First-principles data

- strontium metaborate (SrB₂O₄) (P2₁/c, no. 14): r2SCAN field gradient Vzz (Sr) -4.96 ×10²¹ V/m², field gradient's asymmetry (Sr) 0.73, quadrupole coupling size (Sr) 36.6 MHz, highest NQR line (Sr) 5.83 MHz
- Rb₂PbBr₄ (Pbam, no. 55): r²SCAN+rVV10 field gradient Vzz (Rb) -2.48 ×10²¹ V/m², field gradient's asymmetry (Rb) 0.88, quadrupole coupling size (Rb) 8.02 MHz, highest NQR line (Rb) 4.50 MHz, field gradient Vzz (Pb) -14.5 ×10²¹ V/m², field gradient's asymmetry (Pb) 0.65
- YRhPt₄ (Cmmm, no. 65): r2SCAN field gradient Vzz (Y) 10.0 ×10²¹ V/m², field gradient's asymmetry (Y) 0.16
- NaCdVO₄ (Cmcm, no. 63): r2SCAN field gradient Vzz (V) -0.72 ×10²¹ V/m², field gradient's asymmetry (V) 0.08, quadrupole coupling size (V) 0.901 MHz, highest NQR line (V) 0.193 MHz
- BaMgS₂ (P2₁/c, no. 14): r²SCAN+rVV10 field gradient Vzz (Ba) -4.48 ×10²¹ V/m², field gradient's asymmetry (Ba) 0.76, quadrupole coupling size (Ba) 25.6 MHz, highest NQR line (Ba) 14.0 MHz, field gradient Vzz (Mg) -1.02 ×10²¹ V/m², field gradient's asymmetry (Mg) 0.55
- CaMg6Ni6 (Immm): r2SCAN field gradient Vzz (Ca) -0.34 ×10²¹ V/m², field gradient's asymmetry (Ca) 0.41, quadrupole coupling size (Ca) 0.335 MHz, highest NQR line (Ca) 0.070 MHz
- RbPbIrCl₆ (P3̄1c, no. 163): r²SCAN+rVV10 field gradient Vzz (Rb) -0.94 ×10²¹ V/m², field gradient's asymmetry (Rb) 0.00, quadrupole coupling size (Rb) 3.03 MHz, highest NQR line (Rb) 1.52 MHz, field gradient Vzz (Pb) 17.0 ×10²¹ V/m², field gradient's asymmetry (Pb) 0.00
- InSnTe₂ (R3̄m, no. 166): r²SCAN+rVV10 field gradient Vzz (In) 0.10 ×10²¹ V/m², field gradient's asymmetry (In) 0.00, quadrupole coupling size (In) 1.82 MHz, highest NQR line (In) 0.303 MHz, field gradient Vzz (Sn) -0.62 ×10²¹ V/m², field gradient's asymmetry (Sn) 0.00
- Nb3SBrCl6 (P3m1): r²SCAN+rVV10 field gradient Vzz (Nb) -9.90 ×10²¹ V/m², field gradient's asymmetry (Nb) 0.06, quadrupole coupling size (Nb) 76.6 MHz, highest NQR line (Nb) 12.8 MHz, field gradient Vzz (S) -1.88 ×10²¹ V/m², field gradient's asymmetry (S) 0.00
- NdFe2Si2 (I4/mmm): r2SCAN field gradient Vzz (Fe) -1.53 ×10²¹ V/m², field gradient's asymmetry (Fe) 0.00, field gradient Vzz (Si) 2.23 ×10²¹ V/m², field gradient's asymmetry (Si) 0.00
- Fe₂Ga₂S₅ (P6₃/mmc, no. 194): r²SCAN+rVV10 field gradient Vzz (Fe) -3.97 ×10²¹ V/m², field gradient's asymmetry (Fe) 0.82, field gradient Vzz (Ga) -6.31 ×10²¹ V/m², field gradient's asymmetry (Ga) 0.02, quadrupole coupling size (Ga) 26.1 MHz, highest NQR line (Ga) 13.0 MHz
- Y₃Rh₂Si₃ (Cmcm, no. 63): r2SCAN field gradient Vzz (Rh) 4.98 ×10²¹ V/m², field gradient's asymmetry (Rh) 0.79
- Nb₂Ga₃Ge (C2/m, no. 12): r2SCAN field gradient Vzz (Ge) 7.96 ×10²¹ V/m², field gradient's asymmetry (Ge) 0.07, quadrupole coupling size (Ge) 37.7 MHz, highest NQR line (Ge) 6.28 MHz
- BaAgZn (P6₃/mmc, no. 194): r2SCAN field gradient Vzz (Zn) 6.52 ×10²¹ V/m², field gradient's asymmetry (Zn) 0.00, quadrupole coupling size (Zn) 19.2 MHz, highest NQR line (Zn) 5.77 MHz
- Cs₂InP (Amm2, no. 38): r²SCAN+rVV10 field gradient Vzz (In) 31.7 ×10²¹ V/m², field gradient's asymmetry (In) 0.28, quadrupole coupling size (In) 591 MHz, highest NQR line (In) 97.8 MHz, field gradient Vzz (P) -1.77 ×10²¹ V/m², field gradient's asymmetry (P) 0.17
- Sc4AlC2Sb (P-6m2): r2SCAN field gradient Vzz (Al) -6.05 ×10²¹ V/m², field gradient's asymmetry (Al) 0.00, quadrupole coupling size (Al) 21.4 MHz, highest NQR line (Al) 6.43 MHz, field gradient Vzz (C) 0.51 ×10²¹ V/m², field gradient's asymmetry (C) 0.00
- Ca₃PdAu₈ (R3m, no. 160): r2SCAN field gradient Vzz (Pd) -1.12 ×10²¹ V/m², field gradient's asymmetry (Pd) 0.00, quadrupole coupling size (Pd) 17.8 MHz, highest NQR line (Pd) 5.35 MHz
- Sr₂Ca₂Ni₃C₅ (C2/m, no. 12): r2SCAN field gradient Vzz (Sr) -5.76 ×10²¹ V/m², field gradient's asymmetry (Sr) 0.99, quadrupole coupling size (Sr) 42.5 MHz, highest NQR line (Sr) 6.49 MHz, field gradient Vzz (Ca) -3.83 ×10²¹ V/m², field gradient's asymmetry (Ca) 0.57
- Hf₂ZrSi (Cmcm, no. 63): r2SCAN field gradient Vzz (Hf) -4.70 ×10²¹ V/m², field gradient's asymmetry (Hf) 0.77, quadrupole coupling size (Hf) 383 MHz, highest NQR line (Hf) 76.9 MHz, field gradient Vzz (Zr) -7.82 ×10²¹ V/m², field gradient's asymmetry (Zr) 0.33
- MnCr3(PO4)6 (P1): r²SCAN+U field gradient Vzz (Mn) 0.34 ×10²¹ V/m², field gradient's asymmetry (Mn) 0.28, quadrupole coupling size (Mn) 2.69 MHz, highest NQR line (Mn) 0.795 MHz
- ScRu3Al2 (Cmmm): r2SCAN field gradient Vzz (Sc) 1.97 ×10²¹ V/m², field gradient's asymmetry (Sc) 0.07, quadrupole coupling size (Sc) 10.5 MHz, highest NQR line (Sc) 2.25 MHz, field gradient Vzz (Al) -0.53 ×10²¹ V/m², field gradient's asymmetry (Al) 0.72
- KNaBa₂(BO₃)₂ (C2/m, no. 12): r2SCAN field gradient Vzz (K) -2.96 ×10²¹ V/m², field gradient's asymmetry (K) 0.20, quadrupole coupling size (K) 4.31 MHz, highest NQR line (K) 2.17 MHz, field gradient Vzz (Na) 1.87 ×10²¹ V/m², field gradient's asymmetry (Na) 0.15
- Sc6NiRh (I4/mmm): r2SCAN field gradient Vzz (Ni) 1.06 ×10²¹ V/m², field gradient's asymmetry (Ni) 0.00, quadrupole coupling size (Ni) 4.15 MHz, highest NQR line (Ni) 2.07 MHz, field gradient Vzz (Rh) -1.08 ×10²¹ V/m², field gradient's asymmetry (Rh) 0.00
- CsPdAlF₆ (Pnma, no. 62): r2SCAN field gradient Vzz (Cs) -0.97 ×10²¹ V/m², field gradient's asymmetry (Cs) 0.15, quadrupole coupling size (Cs) 0.080 MHz, highest NQR line (Cs) 0.017 MHz, field gradient Vzz (Al) 1.25 ×10²¹ V/m², field gradient's asymmetry (Al) 0.06